Simulation summary

intermetallic Cu3Rh2PtNi2 (Cm, #8) / r2SCAN / mean distance between the copper site and the 12 closest atoms: 2.594 Å